Simulation summary

Q: What does rev-vdW-DF2 give for Se<sub>8</sub>IBr (P1)?
A: The conventional cell volume is 300.9 Å³ and the number of atoms in the cell is 10.

Task: estimate the r²SCAN result for TaSiGe<sub>2</sub> (P-4m2).
Answer: unit cell volume (Z = 1) 93.30 Å³

Task: estimate the HSE result for lanthanum arsenate (I4<sub>1</sub>/a).
Answer: volume of the unit cell 318.7 Å³ and number of formula units Z 4

Q: What does GGA-PBEsol give for AlNiCoFe (P4mm)?
A: The unit cell volume is 45.33 Å³, the number of atoms in the cell is 4 and the volume per atom is 11.33 Å³.

Q: What does PET-OMAD-S+D3(BJ) (machine-learned potential) give for CsRbLi2HfSe4 (P2)?
A: The volume of the unit cell (Z = 1) is 247.5 Å³ and the volume per atom is 27.50 Å³.

Q: What does GGA-PBE give for PbCs<sub>2</sub>Br<sub>6</sub> (Fm-3m)?
A: The cell volume (Z = 4) is 1457 Å³.

Q: What does PET-OMat-S (machine-learned potential) give for MnGe (P213)?
A: The unit cell volume is 109.2 Å³ and the number of formula units Z is 4.

Task: estimate the HSE result for CdHg<sub>3</sub>Se<sub>2</sub>Te<sub>2</sub> (R3m).
Answer: volume of the unit cell (hexagonal axes) 775.1 Å³ and number of formula units Z 3

Q: What does PBE0 give for calcium silicon nitride (Pbca)?
A: The unit-cell volume (Z = 16) is 771.2 Å³.

Task: estimate the SevenNet-l3i5 (machine-learned potential) result for CuAl<sub>2</sub> (P-3m1).
Answer: volume of the unit cell 43.86 Å³ and number of atoms in the cell 3

Task: estimate the HSE result for TaTlO<sub>3</sub> (R-3).
Answer: cell volume V (hexagonal axes) 617.7 Å³ and number of formula units Z 6

Q: What does rev-vdW-DF2 give for GaB<sub>5</sub>N<sub>6</sub> (P-62m)?
A: The unit cell volume (Z = 1) is 115.7 Å³.

Task: estimate the MACE-MPA-0 (machine-learned potential) result for Sn<sub>4</sub>Au<sub>2</sub>Pd (C2/m).
Answer: volume of the conventional unit cell (14 atoms) 333.4 Å³ and volume per atom 23.82 Å³

Q: What does r2SCAN+rVV10 give for In<sub>2</sub>Li<sub>2</sub>SiSe<sub>6</sub> (Cc)?
A: The cell volume V (44 atoms) is 1107 Å³.

Q: What does r2SCAN+rVV10 give for BiTl (P3m1)?
A: The cell volume V (Z = 3) is 188.9 Å³.

Task: estimate the PET-OMat-S (machine-learned potential) result for W<sub>3</sub>Ti<sub>5</sub>C<sub>2</sub>N<sub>2</sub> (C2).
Answer: cell volume V (24 atoms) 305.1 Å³ and volume per atom 12.71 Å³